At the r2SCAN level, ZrSn(BO3)2 (space group R-3) shows a hole mass (in the ab plane) of 1.8 m_e and a hole mass (along c) of 1.5 m_e.
According to r2SCAN+rVV10, potassium sodium phosphide (KNa$_2$P) (space group Pmmn) has a distance to the next valence band of 0.00 eV.
At the optB86b-vdW+U level, rubidium chromium sulfide (RbCrS$_2$) (space group R3m) shows a magnetic moment of 0.75 μB/atom.
At the r2SCAN level, TiTaC (space group P3m1) shows a plasma frequency of 3.89 eV, a rms Fermi velocity of 3.49 ×10⁵ m/s, a resistivity times mean free path of 12.1 ×10⁻¹⁶ Ω m², a lowest plasma frequency of 3.86 eV, a highest plasma frequency of 3.91 eV and a resistivity times mean free path along best axis of 12.0 ×10⁻¹⁶ Ω m².
According to r2SCAN, Au$_2$CuGa intermetallic (space group P4/mmm) has a reflectance (450 nm) of 55 %, a reflectance (550 nm) of 65 %, a reflectance (633 nm) of 72 % and a reflectance (650 nm) of 72 %.
According to r2SCAN with HSE06 band edges, the point defect $\mathrm{As_{Zn}}$ in zinc indium gallium oxide (ZnInGaO$_4$) (space group R3m) (in the growth that favours it most) has a formation energy with Fermi level at valence band top (charge +3) of -5.76 eV.
According to r2SCAN+U+rVV10, MoBr$_2$Cl$_2$ (space group C2/m) has an electron effective mass of 3.30 m_e.
According to HSE06, Li3Sc2NpS6 (space group C2/m) has a theoretical band gap of 1.55 eV.
According to r2SCAN shifted to the HSE06 gap, barium cerium molybdenum nitride (BaCeMoN$_4$) (space group P2$_1$/m) has a theoretical onset above band gap of 0.02 eV, an onset of direct absorption at 10 per μm of 2.52 eV, a direct absorption at 589 nm of 0.00 per μm and an efficiency of an ideal solar cell 0.5 μm thick by direct absorption of 16.3 %.
According to r2SCAN+rVV10, YAsO$_3$ (space group R$\bar{3}$) has an electrons per atom (filled shells, Y 4d) of 1.2, a band centre from the valence band top (filled shells, Y 4d) of -2.71 eV, an electrons per atom (filled shells, As 4s) of 1.3, a band centre from the valence band top (filled shells, As 4s) of -6.37 eV, an electrons per atom (filled shells, As 4p) of 1.7 and a band centre from the valence band top (filled shells, As 4p) of -3.30 eV.
At the r2SCAN level, Gd3Os2O10 (space group P-1) shows a resistivity times mean free path along worst axis of 257 ×10⁻¹⁶ Ω m².
At the r2SCAN+rVV10 shifted to the HSE06 gap level, RbTlGeOSe$_2$ (space group C2/m) shows a refractive index at long wavelengths of 2.29, an electronic permittivity of 5.22, a refractive index at 589 nm of 2.45, a birefringence at long wavelengths of 0.227, a birefringence at 589 nm of 0.269 and a Abbe number of 9.4.